DFT results

## Pt5Se9Te (No. 8)
rev-vdW-DF2 results
average volume per atom: 21 Å3/atom